First-principles data

formula	symmetry	case	theory	average isomer shift relative to Ru metal [mm/s]
Sr$_{3}$Ru$_{2}$O$_{9}$	P-1, No. 2	Mössbauer hyperfine parameters of 99Ru	r2SCAN	0.32
PaRu$_{3}$Ga$_{2}$	P-3m1, No. 164	Mössbauer hyperfine parameters of 99Ru	r2SCAN	-0.54
ScTa3Ru4	Pmmm	99Ru Mössbauer spectrum	r2SCAN	-0.05